β-gallia, carbon substitutional on oxygen complexed with a lithium substitutional on gallium by r²SCAN (remark: C_O–Li_Ga(-2) has rearranged away from the named sites) → E_bind (energy released on pairing) for C_O[0] + Li_Ga[-2] -> (C_O-Li_Ga)[-2] -0.35 eV
Cu2Ga2Se3S [C2] by r²SCAN → average volume per atom 21.0 Å3/atom
Li4Fe3Cr3Nb2O16 [Cm] by r²SCAN+U → average volume per atom 10.3 Å3/atom
SrMgS2O8 [R-3], -1.5% biaxial strain parallel to (0001) by HISS → lowest optical phonon frequency at Γ (imaginary shown as negative) 91.61 cm-1
V2WSe4S2 [P3m1] by r²SCAN+rVV10 shifted to the HSE06 gap → long-wavelength refractive index 3.59, electronic part of the relative permittivity (ε_el) 12.9, refractive index at a wavelength of 589 nm 3.68, optical anisotropy Δn in the long-wavelength limit 0.854, birefringence Δn at 589 nm 0.981, E_onset (direct absorption, α = 1/μm) 1.18 eV
Hf2FeIn [P4/mmm] by OFR2 → heat of formation -0.26 eV atom⁻¹
CuCdAlTe3 [Cm], copper vacancy, defect formation energy minimized over growth conditions by r²SCAN+rVV10 with HSE06 band edges → E_form at the VBM (q = 0) 0.53 eV, E_form at the VBM (q = -1) 0.57 eV
Mg2GaBiO6 [R3], -1.5% biaxial strain in the (10-10) plane by GGA-PBEsol → lowest optical phonon frequency at Γ (imaginary shown as negative) 177.0 cm-1, mean electronic dielectric constant ε_∞ 5.161, long-wavelength index of refraction (isotropic average) 2.272